Simulation summary

DFT-r2SCAN run on SrRuPdAs2 (I-4m2) finished: nearest-neighbour Pd–As distance = 2.47 angstrom, nearest-neighbour Ru–As distance = 2.47 angstrom, nearest-neighbour Sr–As distance = 3.33 angstrom
DFT-r2SCAN run on ordered Hf0.5Ti0.5 (Cmcm) finished: bulk modulus B = 109 GPa
r²SCAN+rVV10 run on CuNbMo2Se6 (Cmc21) finished: calculated density = 6.82 g cm⁻³, energy above the convex hull of competing phases = 12 meV/atom, cohesive energy = 4.66 eV per atom
DFT-r2SCAN run on LaCoSn2 (Cmcm) finished: number of 5d electrons per lanthanum atom in filled states = 2.3, occupied La 5d band centre relative to EF = -2.38 eV, number of 4f electrons per lanthanum atom in filled states = 0.2, occupied La 4f band centre relative to EF = -1.46 eV, number of 3d electrons per cobalt atom in filled states = 7.9, occupied Co 3d band centre relative to EF = -1.66 eV